Compound	Symmetry	Theory	Result
Al1 In1 S2	C2/m	GGA-PBEsol	cell volume V 394.5 Å³; number of formula units Z 4
LiMgPdSn-type MnFeCoGa	-	r²SCAN	cell volume V 192.6 Å³; number of atoms in the cell 16
As4 Hf1 Ni4 Ti2	Pm	r²SCAN	cell volume (11 atoms) 163.8 Å³
Bi1 Tl1	R-3m	LDA	unit cell volume (hexagonal axes) 175.3 Å³; number of atoms in the cell 6
Al2 Ca1 La2 Mg1	C2/m	r²SCAN	cell volume V 671.5 Å³; number of atoms in the cell 24
C1 Hf2 N1	Pmmn	MACE-MPA-0 (machine-learned potential)	cell volume V (8 atoms) 96.06 Å³
Pd6Pt5In	Cmmm	r²SCAN	volume of the conventional unit cell (24 atoms) 368.6 Å³
Ga5 In1 Sb6	P3m1	MACE-MPA-0+D3(BJ) (machine-learned potential)	unit cell volume 356.2 Å³; number of atoms in the cell 12